Simulation summary

MoBiO₄ (Pnc2) | r2SCAN+U (remark: without LO-TO splitting) | highest-frequency Γ mode without LO–TO splitting: 768 cm-1
GaRu₂As (P4/mmm) | r2SCAN meta-GGA | spectral reflectance R(λ) at 450 nm: 56 % | spectral reflectance R(λ) at 550 nm: 52 % | spectral reflectance R(λ) at 633 nm: 45 % | spectral reflectance R(λ) at 650 nm: 44 %
ordered In₀.₂Ga₀.₆Al₀.₂Sb (R3m), +1% equibiaxial strain in (0001) | r2SCAN meta-GGA (remark: doubtful: the gap is so narrow that the bands may be crossed or inverted) | calculated Eg^dir: 0.072 eV
rubidium hexaboride (RbB₆) (Pm3̄m) | r2SCAN meta-GGA | T_vis of a 10 nm film: 96 % | average imaginary part of the interband relative permittivity (800–2500 nm): 8.2
ZnAuSr₂ (P2₁/m), (001) plane strained biaxially by +1.5%, remaining dimensions unchanged | DFT (PBEsol) | electronic DOS in a window of about ±0.2 eV centered on the Fermi energy: 0.662 states/eV per atom | strain-induced change in total energy: 2.861 meV atom⁻¹ | mean in-plane stress (negative in compression): 1.069 GPa
potassium dichloroargentate (KAgCl₂) (P2₁/c) | r2SCAN+rVV10 shifted to the HSE06 gap | direct optical absorption onset E_onset at 1 μm⁻¹: 3.83 eV | calculated absorption threshold measured from the band-gap energy: 0.18 eV | direct optical absorption onset E_onset at 10 μm⁻¹: 5.04 eV | 589 nm absorption coefficient due to k-conserving transitions: 0.00 per μm | maximum theoretical PV efficiency for a 0.5-micrometer-thick absorber (direct absorption only): 0.2 %
AlCuGeS₄ (I4̄), Ge antisite on the Al site, Δμ at the growth limit of lowest defect ΔHf | r2SCAN with HSE06 band edges | formation energy at the VBM for charge state +1: -0.98 eV | formation energy at the VBM for charge state 0: 1.01 eV | formation energy at the VBM for charge state -1: 3.18 eV
KIO3 (R3) | r2SCAN meta-GGA | VB1–VB2 splitting: 0.58 eV
yttrium(III) oxide (Y₂O₃) (R3̄c) | HSE06 hybrid DFT | crystallographic density Dx: 5.181 g/cc | average nearest-neighbor distance: 2.232 angstrom | lattice parameter a: 5.767 angstrom | c-axis length: 15.08 angstrom | Y–neighbour distance averaged over the 6 closest atoms: 2.289 angstrom; vs experiment: Y2O3 (bixbyite, Ia-3): density = 5.06 g/cm³ (single crystal)
Zn3Co3(AsO4)4 (P21/c) | r2SCAN+U shifted to the HSE06 gap | direct optical absorption onset E_onset at 1 μm⁻¹: 4.30 eV | calculated absorption threshold measured from the band-gap energy: 0.59 eV | direct optical absorption onset E_onset at 10 μm⁻¹: 5.20 eV | 589 nm absorption coefficient due to k-conserving transitions: 0.00 per μm | maximum theoretical PV efficiency for a 0.5-micrometer-thick absorber (direct absorption only): 0.0 %
PbZn₂GeP₄ (I4̄) | SevenNet-l3i5+D3(BJ) (machine-learned potential) | K0: 67 GPa
ZnMn₂N (Cmcm) | r2SCAN meta-GGA | modulus of rigidity (G): 86.8 GPa | tensile modulus: 203 GPa | Poisson's ratio: 0.17 | crystallographic density Dx: 6.67 g/cc | modulus of hydrostatic compression: 101 GPa | A^U: 0.02
AlCuCoHf (F4̄3m) | r2SCAN meta-GGA | unsigned on-site spin magnetic moment (Co, w/ SOC): 1.38 Bohr magnetons
Sn₃AuLa₂ (Fmmm) | r2SCAN meta-GGA | density of states at the Fermi level: 0.39 per eV per atom
OsMgF₆ (R3̄) | r2SCAN meta-GGA | first-neighbor distance r(Os–F): 1.95 angstrom | first-neighbor distance r(Mg–F): 1.98 angstrom
La2AgAuGe2 (P3m1) | r2SCAN meta-GGA | C11: 162 GPa | C12: 63.8 GPa | C13: 53.0 GPa | C33: 92.4 GPa | C44: 42.7 GPa | C14: -0.4 GPa